YIn₃Sc₂P₆ (space group #156)
functional: GGA-PBEsol
unit cell volume: 239.9 Å³
number of atoms in the cell: 12
volume per atom: 19.99 Å³

fluorite-type CoSi₂
functional: PET-OMAD-S (machine-learned potential)
cell volume: 150.0 Å³
number of formula units Z: 4

Ti6ZnGa (space group Pm-3)
functional: PET-OMAD-S (machine-learned potential)
cell volume V: 123.9 Å³
number of atoms in the cell: 8

Pt2TiGa (space group Pmmn)
functional: r2SCAN meta-GGA
unit cell volume (Z = 2): 120.1 Å³
volume per atom: 15.01 Å³